Computed values

formula; symmetry; theory; unit cell volume (Z = 1) [Å³]
Ga₄In₂PSb₃As₂; Pm, no. 6; SevenNet-l3i5 (machine-learned potential); 337.3